Calculated properties

Ruddlesden-Popper SnBa<sub>2</sub>O<sub>4</sub> (space group I4/mmm), partner: Au(111); r²SCAN; r2SCAN work of adhesion to Au(111) 0.32 J/m2; r2SCAN wetting ratio with Au(111) 0.19; interfacial energy with Au(111) (r2SCAN) 1.09 J/m2